{"compound": "Sc2CrF8 (scandium chromium fluoride)", "space_group": "C2/m", "method": "r2SCAN+U", "electron effective mass [m₀]": 2.60}